formula, symmetry, functional, remark, result
Si-Ti-La-Sr-O glass (cation ratio Si:Ti:La:Sr = 50:25:16:9), -, r²SCAN+rVV10, a learned potential made the glass, high-frequency dielectric constant 3.20; static relative permittivity 11.4
tetragonal NbPt9Sn2, No. 123, r2SCAN, -, stiffness matrix element C11 319 GPa; stiffness matrix element C12 192 GPa; stiffness matrix element C13 184 GPa; stiffness matrix element C33 308 GPa; stiffness matrix element C44 60.3 GPa; stiffness matrix element C66 93.4 GPa
orthorhombic TaNiP, No. 62, r2SCAN, -, intensity reflection coefficient at 450 nm 45 %; intensity reflection coefficient at 550 nm 48 %; intensity reflection coefficient at 633 nm 49 %; intensity reflection coefficient at 650 nm 50 %
cubic Ti3Cu2O, No. 213, r2SCAN, -, shear modulus G 90.5 GPa; Young's modulus of elasticity 229 GPa; Poisson's ratio (μ) 0.27; theoretical density 6.32 g/cc; B 164 GPa; elastic anisotropy (universal index) 0.17